Compound & Symmetry & Functional & Result \\
\hline
Cr$_{2}$NbV$_{3}$P$_{6}$O$_{24}$ & P1, triclinic & r2SCAN+U & electron effective mass in a direction tilted 4 degrees from the a axis 38 m₀ \\
Ti$_{2}$MnNa$_{2}$Se$_{6}$ & C2/m, monoclinic & DFT-r2SCAN & electron effective mass along the b axis 0.98 m₀; electron effective mass in a direction tilted 4 degrees from the a axis 1.2 m₀; electron effective mass in a direction tilted 4 degrees from the perpendicular to the ab plane 6.8 m₀ \\